DFT results

AcP (actinium phosphide) (#225)
functional: PBE
total magnetic moment: 0.00 μB/formula unit